Simulation summary

Formula & Space group & System & Functional & Mean isomer shift against InSb [mm/s] \\
\hline
Cu1 Rh3 Sb4 Sr2 & P$\bar{4}$m2 & 121Sb Mössbauer spectroscopy & r2SCAN meta-GGA & 1.44 \\